Simulation summary

At the r2SCAN with HSE06 band edges level, interstitial C in Al7BN8 (space group Cm) shows an emission width at 300 K (hole capture at charge 0) of 0.80 eV.